Crystal & Space group & Theory & Result \\
\hline
orthorhombic Sr2SnSe5 & No. 18 & PBE+D3 & unit cell volume 1692 Å³; number of atoms in the cell 64 \\
trigonal Hg3Zn3S2Te4 & No. 156 & r2SCAN meta-GGA & unit cell volume (12 atoms) 345.6 Å³; volume per atom 28.80 Å³ \\
LaInTeSe & Pm & PET-MAD-S 1.6 (machine-learned potential) & unit cell volume (Z = 3) 355.2 Å³; volume per atom 29.60 Å³ \\
orthorhombic WRh2Cu & No. 47 & r2SCAN+D3(BJ)-ATM & cell volume 54.48 Å³; number of formula units Z 1 \\
trigonal BeNiO2 & No. 156 & AM05 & unit-cell volume (Z = 1) 33.65 Å³ \\
orthorhombic In2Al2NAs3 & No. 38 & r2SCAN-L & cell volume 350.4 Å³; number of formula units Z 2 \\
monoclinic La6AuAs5 & No. 12 & r2SCAN+rVV10 & conventional cell volume (Z = 2) 705.4 Å³ \\
Pb2Ti3O8 & C2/m & r2SCAN meta-GGA & unit cell volume (Z = 2) 360.4 Å³ \\